Simulation summary

compound  space group  case  functional  remark  result  experimental value
tetragonal HfGa₃  I4/mmm  -  DFT (r2SCAN)  -  Ga–Ga nearest-neighbor distance 2.78 Å; dNN(Hf–Ga) 2.78 Å  -
Ta2NiB2  Immm  -  DFT (r2SCAN)  -  formation energy per atom -0.73 eV atom⁻¹  -
monoclinic Cs₂TlUCl₈  P2/m  -  r2SCAN+U  -  dNN(U–Cl) 2.53 Å; dNN(Tl–Cl) 3.08 Å; dNN(Cs–Cl) 3.26 Å  -
LiBaAlP2  C2/m  -  hybrid DFT (HSE06)  -  calculated smallest direct gap 1.55 eV; calculated fundamental gap including spin–orbit effects 1.44 eV  -
orthorhombic Ca₂CoPdO₅  Cmc2₁  -  r2SCAN+U  -  bulk modulus 121 GPa  -
Ni (111) on top of ZnO (11−20) (wurtzite structure)  -  -  r2SCAN+rVV10 with HSE06 band edges  -  electron injection barrier 0.21 eV  Ni on ZnO: Schottky barrier for electrons 0.613 eV (MSM photodetector contact)
Sr3CaSn4O12  Pm  -  DFT (r2SCAN)  without LO-TO splitting  highest-frequency Γ mode without LO–TO splitting 744 1/cm  -
trigonal Ti₂W  P-3m1  -  DFT (r2SCAN)  -  reflectivity at 450 nm 45 %; reflectivity at 550 nm 48 %; reflectivity at 633 nm 54 %; reflectivity at 650 nm 56 %  -
AgCuZnSiTe4  I-4  -  DFT (r2SCAN)  -  EPC constant λ at a p-type doping level of 0.1 holes/atom (r2SCAN) 0.27; r2SCAN ωln for hole doping of 0.1 per atom 8.3 meV; superconducting critical temperature Tc at a hole doping of 0.1 per atom (anisotropic theory, r2SCAN) 0.0 K; superconducting Tc at 0.1 holes/atom (r2SCAN) 0.0 K  -
monoclinic Cs₄AsI  C2/m  -  DFT (r2SCAN)  -  cell parameter a 11.07 Å; lattice parameter b 6.386 Å; unit-cell parameter c 10.68 Å; ρ 3.438 g/cm^3; average nearest-neighbor distance 3.643 Å; average Cs nearest-neighbor distance 3.604 Å  -
cubic LiScMgPt  F-43m  -  DFT (r2SCAN)  -  density of states at the Fermi energy including spin-orbit interaction 0.92 per eV per atom; binding energy per atom relative to free atoms (SOC included) 3.83 eV atom⁻¹  -
orthorhombic MgPt₂  Pnma  -  hybrid DFT (HSE06)  without LO-TO splitting  highest-frequency Γ mode without LO–TO splitting 303 1/cm  -
orthorhombic InIrO₄  Cmmm  -  DFT (PBEsol)  -  V/N 11.9 Å3/atom  -
Fe4CoGa  P4/mmm  -  DFT (r2SCAN)  -  magnetic moment on the cobalt atom 1.96 μB; magnetic moment on the gallium atom -0.10 μB  -
monoclinic strontium gallate  P2₁  oxygen vacancy, 2a site (0.43, 0.17, 0.26), most favorable growth conditions for the defect  r2SCAN with HSE06 band edges  further charges may be stable  formation energy in the +2 charge state with the Fermi level at the valence band maximum -3.91 eV; formation energy in the +1 charge state with the Fermi level at the valence band maximum -1.21 eV; formation energy in the 0 charge state with the Fermi level at the valence band maximum 0.69 eV  -
orthorhombic BaCaMgSbP  Cmc2₁  phosphorus-site oxygen, optimal growth conditions for forming the defect  r2SCAN+rVV10 with HSE06 band edges  -  energy of defect formation with the Fermi level at the gap centre 2.13 eV  -